Calculated properties

AlB2-type NbB₂
functional: r²SCAN
room-temperature resistivity: 9.8 μΩ cm
experimental value: resistivity 32 μΩ cm (hexagonal)

CsCl-type ScCu
functional: r²SCAN
room-temperature resistivity: 21.4 μΩ cm

WC-type MoP, -0.75% uniaxial strain along [1-100]
functional: GGA-PBEsol
room-temperature resistivity: 10.1 μΩ cm

HfWNb₂N₄ (P6̄m2)
functional: GGA-PBEsol
room-temperature resistivity: 41.3 μΩ cm

Pt₂CuAg (R3̄m)
functional: GGA-PBEsol
room-temperature resistivity: 3.7 μΩ cm

TiNbCN (R3m)
functional: GGA-PBEsol
room-temperature resistivity: 17.7 μΩ cm

HfTiC (R3m)
functional: GGA-PBEsol
room-temperature resistivity: 25.7 μΩ cm

cubic Laves phase YAl₂
functional: GGA-PBEsol
room-temperature resistivity: 35.6 μΩ cm

D022 TiAl3 (I4/mmm)
functional: GGA-PBEsol
room-temperature resistivity: 9.9 μΩ cm
experimental value: TiAl3 (I4/mmm): resistivity 20 μΩ cm (film, approximate value)

B2 TiRu (Pm-3m), +1% biaxial strain in the (001) plane, other dimensions held
functional: GGA-PBEsol
room-temperature resistivity: 5.5 μΩ cm

B2 MgLa (Pm-3m), +2% uniaxial strain along [001]
functional: GGA-PBEsol
room-temperature resistivity: 41.9 μΩ cm

YAu4Si2 (Cmmm)
functional: GGA-PBEsol
room-temperature resistivity: 17.7 μΩ cm

LaCuIn (P-62m)
functional: r²SCAN
room-temperature resistivity: 74.5 μΩ cm

CuGePSe (R3m)
functional: r²SCAN
room-temperature resistivity: 66.5 μΩ cm

Ta₃TiC₄ (Cmmm)
functional: GGA-PBEsol
room-temperature resistivity: 15.2 μΩ cm

B2 AuY (Pm3̄m)
functional: r²SCAN
room-temperature resistivity: 25.8 μΩ cm

PrPd₅Cu₂ (I4/mmm)
functional: r²SCAN
room-temperature resistivity: 11.8 μΩ cm

L12 PdCu₃ (Pm3̄m), +0.8% biaxial strain in the (001) plane
functional: GGA-PBEsol
room-temperature resistivity: 2.7 μΩ cm

TaNbSi (P3m1)
functional: r²SCAN
room-temperature resistivity: 20.9 μΩ cm

D022 NbAl3 (I4/mmm), at 15 GPa
functional: GGA-PBEsol
remark: doubtful
room-temperature resistivity: 13.3 μΩ cm

Ti₂CAl MAX phase
functional: GGA-PBEsol
room-temperature resistivity: 11.3 μΩ cm
experimental value: resistivity 40 μΩ cm (ceramic)

BaRh₂P₂ (I4/mmm)
functional: GGA-PBEsol
room-temperature resistivity: 32.0 μΩ cm

ZrVB₂ (P4/mmm)
functional: GGA-PBEsol
room-temperature resistivity: 9.7 μΩ cm

B2 ScRu, -0.5% biaxial strain in the (001) plane
functional: GGA-PBEsol
remark: doubtful: the k-mesh, or the interpolation on it, may be too coarse
room-temperature resistivity: 7.8 μΩ cm